When Ga4Pt3NiSr2 (P-4m2) is calculated with r2SCAN, the energy above the convex hull is 12 meV per atom, the energy of cohesion is 4.48 eV per atom, the DOS at E_F is 0.51 per eV per atom, the bare Sommerfeld coefficient is 12.0 mJ/(mol K²), the D_calc is 9.44 g/cm3 and the DFT+SOC formation energy is -0.795 eV per atom.